First-principles data

## Ti2MoIr [Fm-3m]
r²SCAN results
partial DOS of Ti 3d states at EF per eV and Ti atom: 0.51
partial DOS of Mo 4d states at EF per eV and Mo atom: 1.53
partial DOS of Ir 5d states at EF per eV and Ir atom: 0.70

## Y0.5Bi0.5LuO3–SrHf0.25Sn0.75O3 heterointerface, pseudomorphic on Y0.5Bi0.5LuO3(001)
a dielectric-dependent hybrid+SOC results
valence band offset (first layer relative to the second layer): 1.477 eV
calculated band gap of the first layer: 4.124 eV
calculated band gap of the second layer: 5.061 eV

## PdAlSn [F-43m]
MS2 results
remark: doubtful: it includes the strain energy of another functional's geometry
PdAl2–PdSn2 mixing energy (Fm-3m endmembers as reference): -12.64 meV atom⁻¹

## Hg3TeSe2 [Cc]
r²SCAN+rVV10 results
formation energy from the elements: -0.20 eV per atom

## Ba2Fe3O8 [P-1]
r²SCAN results
Néel temperature: 247 K
ΘCW: -627 K

## W3MoO12 [I4mm], at 12 GPa
GGA-PBEsol results
remark: doubtful
hole effective mass mh* harmonically averaged over directions: 1.599 m0

## Sc2N [R-3m], neutral V_{N} center (site 1 of 2), 24-site supercell
r²SCAN results
average outward displacement of the defect's nearest neighbors: 0.066 angstrom
maximum atomic displacement in the host lattice: 0.066 angstrom

## LaScGa4 [P6/mmm]
r²SCAN results
principal EFG component Vzz at the La site: -1.31 ×10²¹ V/m²
η of the EFG at La: 0.00
abs(CQ) for La: 6.54 MHz
highest nuclear quadrupole resonance frequency of lanthanum: 1.40 MHz
principal EFG component Vzz at the Sc site: -1.03 ×10²¹ V/m²
η of the EFG at Sc: 0.00

## HfPd2Si2 [I4/mmm]
r²SCAN results
Re εr at 633 nm wavelength: 2.5
imaginary part of the dielectric function at 633 nm: 16

## CsCeZn2Br8 [R-3]
r²SCAN+U results
net magnetic moment μ: 0.08 μB per atom

## RbZn2(HPO4)(PO4) [P-1], interstitial Rb, in the growth that favours it most
r²SCAN with HSE06 band edges results
remark: further charges may be stable
defect formation energy E^f for a mid-gap Fermi level: 1.33 eV

## Zr4AuIn3 [P4/mmm]
SevenNet-0 (machine-learned potential) results
VRH shear modulus G: 20.64 GPa
VRH Young's modulus: 58.06 GPa
elastic modulus C11: 112.8 GPa
elastic modulus C12: 94.26 GPa
elastic modulus C13: 96.99 GPa
elastic modulus C33: 133.1 GPa

## CsH2SI [Pmma]
GGA-PBEsol results
one-third of the trace of the high-frequency dielectric tensor: 2.921
n_avg (long-wavelength limit, mean over directions): 1.709

## Pb2La4I3 [P-3m1]
r²SCAN+rVV10 results
distance between the nearest lead and lanthanum atoms: 3.21 angstrom
distance between the nearest lanthanum and iodine atoms: 3.32 angstrom

## HfFeZn11 [C2/m]
r²SCAN results
number of electrons in occupied 5d states per Hf atom: 3.8
occupied Hf 5d band center relative to the Fermi level: -2.13 eV
number of electrons in occupied 3d states per Fe atom: 7.0
occupied Fe 3d band center relative to the Fermi level: -2.46 eV
number of electrons in occupied 3d states per Zn atom: 10
occupied Zn 3d band center relative to the Fermi level: -7.86 eV

## HgNiF6 [R-3]
r²SCAN+U results
Pugh ratio (K/G): 2.61
longitudinal wave velocity: 3.04 km s⁻¹
transverse sound velocity: 1.53 km s⁻¹
average sound velocity: 1.72 km s⁻¹
Debye temperature: 220 K
minimum lattice contribution to the thermal conductivity: 0.63 W m⁻¹ K⁻¹